Computed values

Task: estimate the r²SCAN result for RuLa2Si3 (Fmmm).
Answer: field gradient Vzz (Ru) 15.6 ×10²¹ V/m², field gradient's asymmetry (Ru) 0.16, quadrupole coupling size (Ru) 173 MHz and highest NQR line (Ru) 51.7 MHz

Task: estimate the r²SCAN result for Zn4CuMg5 (P4/mmm).
Answer: density of states within about 0.4 eV of the Fermi level 0.269 states/eV per atom

Q: What does r²SCAN give for SnBa2O4 (P2_1/m) (at 4 GPa)?
A: The lowest optical phonon at the zone centre (negative if imaginary) is -54.20 cm⁻¹, the mean electronic relative permittivity is 3.533 and the long-wavelength refractive index (mean over directions) is 1.880.

Task: estimate the r²SCAN result for a dilute Ca impurity in auricupride (AuCu3) (remark: it replaces Cu).
Answer: heat of solution at saturation 2.30 eV and change of volume 14.1 Å³ per solute atom

Task: estimate the HSE06 result for Sn2Co2LaB (P4/mmm).
Answer: lowest optical phonon at the zone centre (negative if imaginary) 85.29 cm⁻¹

Task: estimate the r²SCAN result for InPt (C2/m).
Answer: electrons per atom (filled shells, Pt 5d) 9.1, band centre from the Fermi level (filled shells, Pt 5d) -3.40 eV, electrons per atom (filled shells, In 5s) 1.1, band centre from the Fermi level (filled shells, In 5s) -6.38 eV, electrons per atom (filled shells, In 5p) 2.0 and band centre from the Fermi level (filled shells, In 5p) -4.10 eV

Task: estimate the DD-r²SCANH result for ZrGeO4 (I41/a) (+4.5% biaxial strain in the (001) plane, other dimensions held).
Answer: theoretical smallest direct gap 5.913 eV

Task: estimate the HSE06 result for C14H20N2NaO2P (Cc).
Answer: theoretical least direct gap 3.85 eV and theoretical band gap with spin-orbit coupling 3.85 eV

Task: estimate the r²SCAN result for Al5In2Sb4As3 (R3m).
Answer: formation energy -0.4 eV/atom

Q: What does r²SCAN give for alpha-Si3N4?
A: The elastic constant (C11) is 435 GPa, the elastic constant (C12) is 148 GPa, the elastic constant (C13) is 129 GPa, the elastic constant (C33) is 476 GPa, the elastic constant (C44) is 137 GPa and the elastic constant (C15) is -14.7 GPa.

Task: estimate the r²SCAN result for SnCuY3S7 (P6_3) (300 K).
Answer: cubic forces at classical thermal displacements percent of harmonic 18, four phonon percent of heat carrying phonons scattering 9 and tunnelling percent of conductivity 17

Q: What does r²SCAN give for FeSmSi (P4/nmm)?
A: The shear modulus is 44.2 GPa, the Young's modulus is 113 GPa, the Poisson ratio is 0.28, the density is 6.82 g/cm³, the hydrostatic bulk modulus is 85.5 GPa and the universal anisotropy index is 0.65.